Calculated properties

Ni₃PtSi₄Zr₂ (P4̄m2, No. 115)
functional: r²SCAN
density of states at the Fermi level with spin-orbit coupling: 0.40 per eV per atom
cohesive energy with SOC: 5.73 eV atom⁻¹

Ge₂Ni₄ScSi₂Zr₂ (Immm, No. 71)
functional: r²SCAN
imaginary dielectric function ε2 (interband only) at 3 eV: 15
imaginary dielectric function ε2 (interband only) at 5 eV: 11

Ca₆Mg₂Sr (C2/m, No. 12)
functional: r²SCAN
G-modulus: 9.5 GPa
Young's modulus: 24.5 GPa
ν: 0.29
crystallographic density Dx: 1.76 g/cm³
bulk modulus under hydrostatic loading: 19.5 GPa
AU: 3.4

Ba₅O₄Te (Cmcm, No. 63)
functional: r²SCAN
theoretical Eg^dir: 1.97 eV

Co₄Ga₁₁Zn (P2/m, No. 10)
functional: Boltzmann equation in r²SCAN
off-diagonal share of the lattice thermal conductivity at room temperature from r2SCAN Boltzmann transport: 15.67 %
average frequency-normalised phonon broadening at room temperature at the r2SCAN level: 2.9 %

NbTiVW (F4̄3m, No. 216), +0.75% equibiaxial strain in (001)
functional: r²SCAN
average DOS within approximately ±0.2 eV of the Fermi level: 1.617 states/eV per atom
mean Fermi speed: 3.823 10⁵ m/s
energy relative to the unstrained structure: 1.362 meV per atom
average in-plane stress (tensile positive): 1.851 GPa

Bi₂O₆Te (P2₁/c, No. 14)
functional: HSE
theoretical Eg^dir: 5.03 eV
theoretical SOC-corrected band gap: 4.47 eV
theoretical smallest direct gap including spin–orbit coupling (SOC): 4.59 eV

plumbic chloride (PbCl₄) (I4̄2m, No. 121)
functional: rVV10
lowest zone-centre optic mode frequency (negative when imaginary): 56.20 cm⁻¹

Rb3K3NiBr8 (R-3m)
functional: r²SCAN+U+rVV10
Ni magnetic moment: 1.68 Bohr magnetons

GeLiO₅Sb (C2/c, No. 15)
functional: r²SCAN
electronic band gap at the r2SCAN level without SOC: 3.27 eV

Ba₄O₁₂TiZr₃ (P4/mmm, No. 123), CB electrons
functional: HSE06 + SOC
maximum PF/τ at room temperature: 3.5 ×10¹⁰ W/(m K² s)
maximum PF/τ at 600 K: 6.9 ×10¹⁰ W/(m K² s)
maximum PF/τ at 900 K: 10 ×10¹⁰ W/(m K² s)

Ca2Ga (Pnma)
functional: r²SCAN
G-modulus: 17.5 GPa
Young's modulus: 44.2 GPa
ν: 0.26
crystallographic density Dx: 2.85 g/cm³
bulk modulus under hydrostatic loading: 30.6 GPa
AU: 0.58